Task: estimate the r2SCAN result for SnInCu₄Mn₂ in R3̄m.
Answer: magnetic moment 8.10 μB/formula unit

Task: estimate the PBE result for Cr6IrSi in Pm-3.
Answer: magnetic moment 0.00 μB/formula unit

Task: estimate the r2SCAN result for Zr₃Sr₂N₅ in P2₁/m.
Answer: magnetic moment 0.00 μB/formula unit

Task: estimate the PBEsol result for CoWMo6 in C2/m (remark: not the ground state).
Answer: magnetic moment 1.76 μB/formula unit